DFT results

Pd5GeSb (P4/mmm) by r2SCAN meta-GGA => main component Vzz of the EFG tensor at Ge -0.52 ×10²¹ V/m², Ge-site field-gradient asymmetry parameter 0.00, Ge NQCC (absolute value) 2.47 MHz, frequency of the uppermost Ge NQR line 0.412 MHz, main component Vzz of the EFG tensor at Sb 2.59 ×10²¹ V/m², Sb-site field-gradient asymmetry parameter 0.00
GaTaO4 (Cmmm), at 300 K by r2SCAN meta-GGA => median heat-carrier speed in the most thermally conductive direction 3.4 km/s, median relaxation time of heat-carrying phonons along the highest-κ direction 4.8 ps
In7Te10 (R32) by r²SCAN+rVV10 => rms displacement of In along c at 298 K 0.133 Å, √⟨u_⊥c²⟩ of In at 298 K 0.141 Å, rms displacement of Te along c at 298 K 0.153 Å, √⟨u_⊥c²⟩ of Te at 298 K 0.143 Å
HfZrO4 (Pc), Ga substituting for Hf neighboring La substituting for Zr, ordered alloy structure by r2SCAN meta-GGA (remark: some electrons of Ga_Hf–La_Zr(-4) may be the host's own; the host may rearrange around Ga_Hf–La_Zr(-4)) => (2-/4-) level relative to the valence band maximum 4.64 eV
Sc6In2B (Fm-3m), partner: GaN(10-10), face: (3 1 1) by r²SCAN with HSE06's edges => Schottky barrier height for electrons φBn at the GaN(10−10) contact, calculated with r2SCAN and HSE06 band-edge positions 0.94 eV, p-type Schottky barrier height on GaN(10−10) (r2SCAN with HSE06 band edges) 2.26 eV
scheelite-type NaO4I, -1% (001) biaxial strain by HSE06@PBE => calculated min. direct gap 3.962 eV
Li2SrCl4 (I-42d) by r2SCAN meta-GGA => bulk modulus K 28 GPa
CeBr2Cl (P21/m) by r²SCAN+U => Ce 5d orbital occupancy per atom 1.6, Ce 4f orbital occupancy per atom 1.2, cerium 4f band centre (filled states only, valence band top at zero) -0.17 eV, Br 4p orbital occupancy per atom 5.3, bromine 4p band centre (filled states only, valence band top at zero) -2.10 eV, Cl 3p orbital occupancy per atom 5.4
fresnoite-type Ba2VSi2O8 by r²SCAN+U and HSE06 => longitudinal e_max 0.82 C/m², effective d33 along the optimum direction 10.4 pC/N, maximum shear piezoelectric coefficient d 22.5 pC/N, magnitude of the hydrostatic piezoelectric strain constant 6.1 pC/N, maximum g33 over all directions 112 mV m/N, max. thickness-mode k² 6.9 %
amorphous Hf33.33O66.67, interstitial Ti atom by HSE06 hybrid DFT (remark: this method missed its lab check; a learned potential made the glass) => 1σ site-to-site variation in the vertical trap level above EV, charge state change +4 to +3 0.21 eV, 1σ site-to-site variation in the vertical trap level above EV, charge state change +3 to +4 0.35 eV, 1σ site-to-site variation in the vertical trap level above EV, charge state change +3 to +2 0.23 eV, 1σ site-to-site variation in the vertical trap level above EV, charge state change +2 to +3 0.25 eV, 1σ site-to-site variation in the vertical trap level above EV, charge state change +1 to +2 0.40 eV
K2Sn(OH)6 (R-3), mobile electrons by r²SCAN+SOC => (S²σ/τ)_max at T = 300 K 2.7 ×10¹⁰ W/(m K² s), (S²σ/τ)_max at T = 600 K 7.6 ×10¹⁰ W/(m K² s), (S²σ/τ)_max at T = 900 K 14 ×10¹⁰ W/(m K² s)
MgTiBr6 (R-3) by HSE06 hybrid DFT => elastic stiffness coefficient c13 15.24 GPa, elastic stiffness coefficient c33 56.36 GPa, elastic stiffness coefficient c44 19.39 GPa, Poisson's ratio from the Hill-averaged bulk and shear moduli 0.195, polycrystalline longitudinal sound velocity 3.291 km/s, polycrystalline transverse sound velocity 2.026 km/s
Sr2Ir2Cu (Immm) by r2SCAN meta-GGA => DOS at the Fermi level 0.29 per eV per atom
BaSrF4 (I41/amd) by HSE06 hybrid DFT => high-frequency dielectric constant 2.16, refractive index n 1.47, Δn 0.002, sub-bandgap reflectance 0.036, electronic dipole polarizability 7.18 Å³ per formula unit
Pt6InSn (P4/mmm) by r2SCAN meta-GGA => real permittivity ε′ at 633 nm 3.3, optical dielectric constant (imaginary part, 633 nm) 42
YSc6Zr (P-6m2) by r2SCAN meta-GGA => ΔEf 0.0 eV/atom
Pm-3m PbTiO3(110)/Cm ScAl3N4(010) [wurtzite (11-20)] heterojunction by r²SCAN+rVV10 with HSE06 band edges => valence-band offset (PbTiO3 minus ScAl3N4) -0.23 eV, conduction-band offset (PbTiO3 minus ScAl3N4) -2.56 eV
Na3Mg6Sc(PO4)6 (R-3c) by r2SCAN meta-GGA => decomposition energy (negative if stable) 45 meV/atom
Rb3Li2VF9 (C2/m) by r²SCAN+U shifted to the HSE06 gap => photon energy hν at the 1 per micron onset of direct absorption 3.42 eV, calculated onset–gap separation (E_onset − E_gap) 0.07 eV, photon energy hν at the 10 per micron onset of direct absorption 6.51 eV, optical absorption coefficient for vertical transitions at a wavelength of 589 nm 0.00 per μm, ideal solar cell efficiency η (thickness L = 0.5 μm, direct absorption) 0.2 %
CsCoS2 (R3m), on the lattice of CsIrS2 by r²SCAN+rVV10 => calculated Eg 1.1 eV
YbCN3H3 (P63/m) by r2SCAN meta-GGA (remark: without LO-TO splitting) => maximum zone-center phonon frequency (no LO-TO splitting) 3408 cm-1
K6V3Cl14 (P3) by r²SCAN+U+rVV10 => ΔEf -1.9 eV/atom
CaNi3Zn2 (P6/mmm) by r2SCAN meta-GGA => Ni NQCC (absolute value) 12.0 MHz, frequency of the uppermost Ni NQR line 6.01 MHz, main component Vzz of the EFG tensor at Zn -7.69 ×10²¹ V/m², Zn-site field-gradient asymmetry parameter 0.00, Zn NQCC (absolute value) 22.7 MHz, frequency of the uppermost Zn NQR line 6.81 MHz
C12H12Ho2N2O16 (P-1) by HSE06 hybrid DFT (remark: 4f levels left out) => calculated smallest direct gap 4.87 eV
C3H10NO3P (P21) by r²SCAN+rVV10 => ΔEf -0.7 eV/atom
C12H4Cl4O2 (P-1) by r²SCAN+rVV10 => E above hull 295 meV/atom, cohesive energy 5.25 eV/atom, volumetric mass density 1.86 g/cm3
NiGaO3 (P-1) by HSE06 hybrid DFT => calculated Eg 2.1 eV
Zn3Te2Se(101) surface (Cc), Zn termination above ZnTe2Se, from the bulk band edges by HSE06 hybrid DFT => E_vac − E_CBM 3.5 eV
KCu3S2 (C2/m) by r2SCAN meta-GGA => main component Vzz of the EFG tensor at K -1.42 ×10²¹ V/m², K-site field-gradient asymmetry parameter 0.21, K NQCC (absolute value) 2.06 MHz, frequency of the uppermost K NQR line 1.04 MHz
B19 MoIr (Pmma), under uniaxial strain of -3% in the [001] direction by r2SCAN meta-GGA => lowest zone-center optical phonon frequency (negative if imaginary) 76.28 cm-1
Sc4In2O9 (P-3c1), mobile electrons by HSE06+SOC => S (600 K, doping 1e+18 cm⁻³) -494 μV/K, S (600 K, doping 1e+19 cm⁻³) -298 μV/K, S (600 K, doping 1e+20 cm⁻³) -127 μV/K, S (600 K, doping 1e+21 cm⁻³) -44 μV/K
AgCuIn2Se4(001) surface (I-4), half a layer of Se termination above AgIn, from the bulk band edges by HSE06 hybrid DFT => valence band maximum below the vacuum level 5.1 eV